orthorhombic thiocyanogen (space group P212121) / HSE06+D3(BJ) / calculated band gap 3.58 eV
orthorhombic magnesium tin nitride (space group Pna21) / DFT (r2SCAN) / elastic constant (C44) 65.4 GPa / elastic constant (C55) 60.8 GPa / elastic constant (C66) 69.0 GPa
tetragonal ordered MgTe0.5Se0.5 (space group I-42d) / r2SCAN+rVV10 / hole mass (in the ab plane) 1.8 m_e / hole mass (along c) 1.1 m_e
cubic Ir6Ca4O19 (space group I23), wavelength: 633, thickness: 10 / DFT (r2SCAN) / reflectance at 633 nm 15 % / plasmonic quality −ε1/ε2 at 633 nm 0.00 / lightness L* 39 / redness a* 21 / yellowness b* -20 / chroma C* 28
Sr2UMoO6 (space group P21/c) / r2SCAN+U shifted to the HSE06 gap / refractive index at long wavelengths 2.18 / electronic permittivity 4.75 / refractive index at 589 nm 2.31 / birefringence at long wavelengths 0.009 / birefringence at 589 nm 0.010 / onset of direct absorption at 1 per μm 2.71 eV
CuAuBr4 (space group C2/c) / r2SCAN+rVV10 / field gradient Vzz (Cu) 2.41 ×10²¹ V/m² / field gradient's asymmetry (Cu) 0.03 / quadrupole coupling size (Cu) 12.8 MHz / highest NQR line (Cu) 6.42 MHz
tetragonal Zn2Fe (space group I4/mmm), (110) facet, film 9.1 angstroms in thickness / DFT (r2SCAN) / mean distance to the nearest neighbour 2.556 Å / distance between the film's outermost nuclei 7.440 Å / shortest distance between two atoms 2.471 Å
h-boron nitride, antimony substitutional on boron, in the growth limit that most favours this defect / r2SCAN+rVV10 with HSE06 band edges / formation energy with Fermi level in mid gap 4.78 eV
monoclinic ThIn2BaTe4 (space group P2/m) / r2SCAN+rVV10 / energy above hull 106 meV/atom / cohesive energy 4.07 eV/atom / density 6.08 g/cm³ / formation energy with spin-orbit coupling -1.075 eV/atom
ThNi4Cd (space group F-43m) / DFT (r2SCAN) / reflectance (450 nm) 46 % / reflectance (550 nm) 50 % / reflectance (633 nm) 55 % / reflectance (650 nm) 56 %
La2Si2O7 (space group P1), Fe on La's site, site 1a at 0.06 0.53 0.48 / r2SCAN with HSE06 band edges (remark: further charges may be stable) / emission width at 300 K (electron capture at charge 0) 0.74 eV
monoclinic PtSc2Ge (space group P21/m), (100) facet / DFT (r2SCAN) / surface energy 1.15 J/m²
La3Ga2CrO9 (space group P-3m1) / r2SCAN+U / density 7.14 g/cm³
monoclinic TlRb2As (space group P21/m) / r2SCAN+rVV10 / energy above hull 0.0 meV/atom / cohesive energy 2.19 eV/atom / density 4.84 g/cm³ / formation energy with spin-orbit coupling -0.431 eV/atom
orthorhombic lead tetraborate (space group Pmn21), beryllium substitutional on boron, on the 4b lattice site at 0.25, 0.82, 0.97 / r2SCAN with HSE06 band edges (remark: further charges may be stable) / zero phonon line (electron capture at charge 0) 4.78 eV / relaxation energy (electron capture at charge 0) 1.20 eV / mean phonon energy (electron capture at charge 0) 94 meV / classical barrier to nonradiative capture (electron capture at charge 0) 2.67 eV / emission peak if radiative (electron capture at charge 0) 3.58 eV / emission width at 300 K (electron capture at charge 0) 0.81 eV
bilayer with SnO on top of MoSe2 / HSE06 with r2SCAN's spin-orbit shift / calculated lower sheet's gap 1.79 eV / calculated upper sheet's gap 3.96 eV
tetragonal Al2PtNiLa (space group P4/nmm) / DFT (r2SCAN) / quadrupole coupling size (Ni) 14.6 MHz / highest NQR line (Ni) 7.29 MHz
orthorhombic VUSe3 (space group Pnma) / DFT (r2SCAN) / electron effective mass 3.70 electron masses
MoZn5 (space group P-62m) / hybrid DFT (HSE06) / formation energy 0.25 eV per atom
monoclinic ScAs3O9 (space group Cc), p-type carriers / r2SCAN + SOC (remark: The holes are so heavy that they may hop rather than move in bands, which the calculation assumes) / Seebeck coefficient at 300 K (doping 1e+18 per cm³) 728 μV/K / Seebeck coefficient at 300 K (doping 1e+19 per cm³) 530 μV/K / Seebeck coefficient at 300 K (doping 1e+20 per cm³) 332 μV/K / Seebeck coefficient at 300 K (doping 1e+21 per cm³) 133 μV/K
Ni5O6 (space group C2/m), at 300 K / r2SCAN+U / frequency below which heat is carried (50%) 86 cm-1 / frequency below which heat is carried (90%) 202 cm-1
ErPt2 (space group Fd-3m) / DFT (r2SCAN) (remark: 4f moments left out) / magnetic moment 0.00 μB per atom; vs measured: saturation moment per atom 2.49 μB
monoclinic Nb2PdSe6 (space group C2/m) / HSE06+D3(BJ) / calculated band gap 0.00 eV
orthorhombic Zn2HgS3 (space group Fdd2), p-type carriers / HSE06 + SOC / Seebeck coefficient at 600 K (doping 1e+18 per cm³) 665 μV/K / Seebeck coefficient at 600 K (doping 1e+19 per cm³) 468 μV/K / Seebeck coefficient at 600 K (doping 1e+20 per cm³) 275 μV/K / Seebeck coefficient at 600 K (doping 1e+21 per cm³) 110 μV/K
trigonal SnV8Nb3 (space group P3m1) / DFT (r2SCAN) / resistivity times mean free path along worst axis 43.4 ×10⁻¹⁶ Ω m²
triclinic EuGeS3 (space group P-1) / r2SCAN+rVV10 / mean Bader charge (Eu) 1.57 e / mean Bader charge (Ge) 1.41 e / mean Bader charge (S) -0.99 e
tetragonal Sn2CdSrP4 (space group I-4) / hybrid DFT (HSE06) / calculated smallest direct gap 0.984 eV
BaIn2Ge (space group Cmcm) / DFT (r2SCAN) / reflectance (450 nm) 55 % / reflectance (550 nm) 57 % / reflectance (633 nm) 56 % / reflectance (650 nm) 56 %
chalcopyrite CuBSe2 / RPA@r2SCAN / formation energy -0.27 eV per atom
rhombohedral MgLi3K3Br8 (space group R-3m) / r2SCAN+rVV10 / volume 27.8 Å³ per atom
diamond-cubic germanium (space group Fd-3m), complex formed by an aluminum substitutional and a gallium substitutional / hybrid DFT (HSE06) (remark: shallow levels aren't counted) / lowest stable charge -2 e
cubic CdS(110) covered by hexagonal Cd(10-11) / r2SCAN+rVV10 / shortest distance across 2.64 Å / interface dipole -0.72 eV